Calculated properties

Formula & Space group & Case & Theory & Remark & Result \\
\hline
Fe$_{74}$Nb$_5$B$_{12}$C$_9$ glass & - & - & r2SCAN & a learned potential made the glass & density 7.370 g/cm³; formation energy 0.096 eV/atom \\
intermetallic LaNiSn$_3$ & Cmmm & - & r2SCAN & - & shear modulus 47.7 GPa; Young's modulus 119 GPa; Poisson ratio 0.25; density 7.53 g/cm³; hydrostatic bulk modulus 76.9 GPa; universal anisotropy index 0.15 \\
SiP$_2$O$_7$ & P6$_3$/m & $\mathrm{V_{O}}^{0}$ defect, O-rich chemical potential, lattice site 2c, frac. coords. [1/3, 2/3, 0.25] & r2SCAN & - & unrelaxed formation energy 5.73 eV; change of net moment 0.0 μB \\
Tl$_3$InNb$_4$O$_8$F$_8$ & P1 & - & r2SCAN+rVV10 & - & formation energy -2.72 eV per atom \\
Ni3ZnC & Pm-3m & - & r2SCAN & - & states at the Fermi level per eV per atom of its element (Ni 3d) 1.09; states at the Fermi level per eV per atom of its element (Zn 3d) 0.004; states at the Fermi level per eV per atom of its element (C 2p) 0.61 \\
intermetallic MnFeRuGa & Cm & - & r2SCAN & - & states at the Fermi level 0.41 per eV per atom \\
LiAgSb (lithium silver antimonide) & F$\bar{4}$3m & (210) surface & r2SCAN & - & work function 4.52 eV \\
MgSn$_3$N$_4$ (magnesium tin nitride) & I4/mmm & - & r2SCAN & - & density 7.099 g/cm³; mean distance to the nearest neighbour 2.321 Å; lattice constant a 4.669 Å; lattice constant c 9.368 Å; mean distance from the Sn site to its 6 nearest neighbours 2.342 Å \\
AgZnScCl6 & P-31c & - & r2SCAN & - & energy above hull 23 meV/atom; cohesive energy 3.46 eV/atom; density 3.43 g/cm³ \\
intermetallic Ba$_2$Pd$_2$Ga & Fdd2 & - & r2SCAN & - & states at the Fermi level per eV per atom of its element (Ba 5d) 0.52; states at the Fermi level per eV per atom of its element (Pd 4d) 0.29; states at the Fermi level per eV per atom of its element (Ga 4s) 0.037; states at the Fermi level per eV per atom of its element (Ga 4p) 1.18 \\
LiZrIrSi (lithium zirconium iridium silicide) & F$\bar{4}$3m & - & HSE06 & - & formation energy -0.98 eV per atom \\
intermetallic Mg$_3$Ta$_2$Al$_{18}$ (110) surface & Fd$\bar{3}$m & top layer Mg$_2$Al$_{0.5}$ (out of Mg$_2$TaAl$_4$), then 3 Al and, on the other side, top layer TaAl$_{3.5}$ (out of Mg$_2$TaAl$_4$), then 3 Al & r2SCAN & - & mean surface energy 1.38 J/m²; mean tensile surface stress averaged over directions 1.0 N/m \\